First-principles data

1. strontium digermanide in P6₃/mmc: r²SCAN+rVV10 unit cell volume (6 atoms) 156.5 Å³
2. Zn₄Cd₂STeSe₄ in Cm: r2SCAN unit cell volume (Z = 2) 602.9 Å³, volume per atom 25.12 Å³